Calculated properties

[r2SCAN meta-GGA] glassy Ti₀.₄₉Nb₀.₂₉Zr₀.₀₉Si₀.₁₃ (remark: a learned potential made the glass): material density = 5.877 g cm⁻³, mean coordination number ⟨r⟩ = 12.237, mean bond length = 2.933 angstrom, ΔE_form = -0.108 eV per atom